When monoclinic Ag₃AuZn in C2/m is calculated with r2SCAN meta-GGA, the average QTAIM atomic volume of Ag is 16.8 Å^3, the average QTAIM atomic volume of Au is 20.5 Å^3 and the average QTAIM atomic volume of Zn is 12.6 Å^3.
When K8Sb2Se in Immm is calculated with r2SCAN+rVV10, the average QTAIM atomic volume of K is 25.5 Å^3, the average QTAIM atomic volume of Sb is 73.2 Å^3 and the average QTAIM atomic volume of Se is 59.8 Å^3.
We ran r2SCAN with spin–orbit coupling on conduction-band electrons in hexagonal K₂Se₂ in P-62m (remark: The undoped crystal's own electrons and holes change the coefficient by 10 μV/K or more up to 10¹⁸ per cm³ at 900 K, and the second set's often at heavier doping and lower temperature too. Those values hang on the gap, and on giving electrons and holes the same relaxation time. r2SCAN usually makes a gap too narrow. HSE06 gives these bands a gap of 1.54 eV) and found that its peak thermoelectric power factor per relaxation time at 300 K for a thermopower magnitude of 100 μV/K or more is 19 ×10¹⁰ W/(m K² s).
When rhombohedral Fe₃CrSn₂(PO₄)₆ in R3 is calculated with r2SCAN+U shifted to the HSE06 gap, the calculated absorption edge offset above E_g is 0.74 eV, the absorption threshold for vertical transitions at α = 10 μm⁻¹ is 3.65 eV, the direct optical absorption coefficient α at λ = 589 nm is 0.012 per μm and the theoretical maximum power conversion efficiency of a 0.5 μm thick solar cell from direct absorption is 14.1 %.
When hexagonal Au₃Hg in P6₃/mmc is calculated with r2SCAN meta-GGA, the net transport spin polarization along the majority-spin direction is 0.00 %, the lowest intraband plasma frequency over all polarization directions is 7.36 eV, the plasma frequency maximized over polarization directions is 8.87 eV, the product of bulk resistivity and electron mean free path is 10.3 10⁻¹⁶ Ω m², the resistivity times electron mean free path along the axis where the product is smallest is 8.7 10⁻¹⁶ Ω m² and the resistivity scaling figure of merit ρ_0 × λ (worst axis) is 11.4 10⁻¹⁶ Ω m².
When trigonal RbTlZnF₆ in P312 is calculated with r2SCAN meta-GGA, the electron effective mass is 0.90 m₀.
When Nb₄N₅/Ge(110) is calculated with r2SCAN with HSE06 band edges (remark: this method failed its lab check), the Schottky barrier height for electrons is 0.62 eV and the Schottky barrier height for holes is 0.03 eV.
When monoclinic Ag₂HgSiS₃Te in Cm (-1% equibiaxial strain in (010)) is calculated with r2SCAN meta-GGA, the strain energy per atom is 1.329 meV/atom and the direction-averaged in-plane stress σ_ip (positive for tension) is -0.846 GPa.
When orthorhombic CuAl in Pnma is calculated with r2SCAN-L (remark: doubtful), the D(E) averaged from about 0.2 eV below to about 0.2 eV above E_F is 0.279 states/eV per atom.
When rhombohedral Li₇NpO₆ in R3 is calculated with HSE06 hybrid DFT, the calculated E_g (direct) is 3.31 eV.
When tetragonal HfNbO₄ in I4₁md is calculated with HSE06 hybrid DFT, the calculated electronic band gap is 1.5 eV.
When cubic Cs₃(BH₄)(B₁₂H₁₂) in P23 is calculated with HSE06 hybrid DFT, the calculated E_g (direct) is 6.15 eV and the calculated band-gap energy (incl. SOC) is 6.15 eV.
We ran rVV10 on trigonal TeP₂O₆F₂ in P-3 and found that its frequency of the lowest Γ-point optical mode (negative values denote imaginary frequencies) is 54.43 cm^-1.
We ran r2SCAN+rVV10 on orthorhombic CuInZrTeSe₂ in Cmcm and found that its solar absorptance at zero transmittance is 58 %, its luminous transmittance T_lum for a 10 nm thin film is 30 %, its hyperbolic window width is 0.00 eV and its mean interband ε″ (800–2500 nm) is 4.7.
When Ba2AgIrO6 in Fm-3m is calculated with HSE06 hybrid DFT, the calculated electronic band gap is 0.0 eV.
When a self-localized hole in orthorhombic Cs₂RbInP₂ in Ibam is calculated with r2SCAN+rVV10 (remark: no self-trapped carrier was found), the polaron self-trapping energy is 0.00 eV.